Computed values

* WSeS (P-3m1), F on the S site, in the growth limit that most favours this defect: r2SCAN+rVV10 with HSE06 band edges formation energy E_f of the defect with charge +1 for a Fermi level at the top of the valence band 1.33 eV, formation energy E_f of the defect with charge 0 for a Fermi level at the top of the valence band 1.96 eV, formation energy E_f of the defect with charge -1 for a Fermi level at the top of the valence band 3.34 eV
* SrS3 (P-42_1m), H in an interstitial position, in the growth limit that most favours this defect: r2SCAN with HSE06 band edges formation energy with the Fermi level at midgap 1.59 eV
* SiCN:H glass (17 at.% Si, 49 at.% C, 10 at.% N and 24 at.% H, ρ = 1.893 g/cm³): r2SCAN+rVV10 (remark: a learned potential made the glass) E-modulus 104.743 GPa, mean coordination number 3.315, average bond length 1.654 Å, formation energy 0.050 eV per atom, P -1.289 GPa
* cubic Li2O(111) with an orthorhombic SrIn2O4(001) overlayer, coincidence cell 2: r2SCAN+rVV10 with HSE06 band edges VBM of SrIn2O4 relative to Li2O -1.27 eV, CBM of SrIn2O4 relative to Li2O -4.45 eV